Formula	Symmetry	System	Functional	Remark	Result
TaAmBa2O6	C2/m	-	HSE06	-	calculated band gap Eg 2.9 eV
SiC	-	phosphorus hopping between interstitial positions, 4H, charge state -1	r²SCAN	this method missed its lab check	E_mig (within the (0 0 1) plane) 1.35 eV